Calculated properties

crystal  space group  theory  volume [Å³ per atom]
ZnCoS₂  P4̄m2  GGA-PBEsol  17.5